First-principles data

With r2SCAN+D4, we obtain for LuTe3 (P-1) an exfoliation energy per unit area of 12.8 meV Å⁻².
Calculations on Ag1 Al1 Mg2 (Pmmm) with r²SCAN yield an absorption cross section per unit volume of a small sphere in water from 400 to 700 nm of 7.3 μm²/μm³ and an absorption cross section per unit volume of a small sphere in water from 700 to 1350 nm of 2.0 μm²/μm³.
With PET-OMat-S (machine-learned potential), we obtain for Cr6AlSi (P4/mmm) a lowest zone-centre optic mode frequency (negative when imaginary) of 166.5 cm^-1.
With r2SCAN+U, we obtain for C1 F5 Fe1 O3 Sr2 (P2_1/c) a stiffness coefficient c46 of 1.2 GPa.
Calculations on Ge1 K2 S2 Te1 (C2/m) with r2SCAN+rVV10 yield an EFG Vzz (Ge) of -8.97 ×10²¹ V/m², a Ge quadrupolar asymmetry parameter ηQ of 0.67, a Ge quadrupolar coupling constant CQ (absolute value) of 42.5 MHz, a maximum germanium nuclear quadrupole resonance (NQR) frequency of 6.82 MHz, an EFG Vzz (Te) of 67.9 ×10²¹ V/m² and a Te quadrupolar asymmetry parameter ηQ of 0.05.
Calculations on C2 Cd1 Ge1 Ti4 (P-6m2) with SevenNet-l3i5 (machine-learned potential) yield a B0 of 113 GPa.
Calculations on Cu1 Mn2 O6 Sn1 (R3) with PET-OMat-S (machine-learned potential) yield a lowest zone-centre optic mode frequency (negative when imaginary) of 123.1 cm^-1.
Calculations on Co2 Cu2 In2 Ti1 Zr1 (P-4m2) (+1.6% equibiaxial strain in (110)) with r2SCAN+SOC yield a cell volume per atom of 15.2 A^3/atom.
Calculations on Ce1 Co1 H5 (Cmcm) with r²SCAN yield a hull distance of 8 meV/atom, a cohesive energy of 3.38 eV per atom and a ρ_calc of 5.55 g cm⁻³.
Calculations on Co1 Ir5 V4 (P4/mmm) with r²SCAN yield a reflectance at 450 nm of 63 %, a reflectance at 550 nm of 61 %, a reflectance at 633 nm of 60 % and a reflectance at 650 nm of 60 %.
Calculations on N on Te's site in BaCa5Te6 (C2/m) (site 8j at 0.24 0.33 0.74) with HSE06 yield a (+2/+1) double donor level above the valence band of 0.26 eV, a (+2/+1) double donor level below the conduction band of 2.00 eV, a (+1/-1) transition level above the valence band of 0.62 eV and a (+1/-1) transition level below the conduction band of 1.64 eV.
Calculations on r-BS (R-3m) with HSE06+D3(BJ) (remark: doubtful: it includes the strain energy of another functional's geometry) yield an enthalpy of formation of -0.58 eV per atom.
With r2SCAN+rVV10, we obtain for As2 Au1 Ba1 (Cmcm) a plasma frequency of 4.71 eV, a vF,rms of 7.46 ×10⁵ m/s, a ρ0 × λ of 17.8 ×10⁻¹⁶ Ω m², a plasma frequency along the direction where it is lowest of 1.72 eV, a maximum Drude plasma frequency of 6.34 eV and a ρλ product along the best axis of 10.4 ×10⁻¹⁶ Ω m².
With r2SCAN+rVV10, we obtain for Cd1 Ga4 Sb4 Se1 (R3m) a band-gap shift per unit pressure of 99.8 meV/GPa, a calculated volume deformation potential of the band gap aV of -5.51 eV, a calculated change in the smallest direct energy gap per unit volumetric strain of -5.51 eV and an incompressibility K of 55.2 GPa.
With r²SCAN, we obtain for Au2Zn2Al (Cmc21) a resistivity × MFP, worst axis of 28.2 ×10⁻¹⁶ Ω m².
Calculations on In4 Pt1 Rh1 Y2 (Amm2) with r²SCAN yield an EFG Vzz (Rh) of -3.02 ×10²¹ V/m².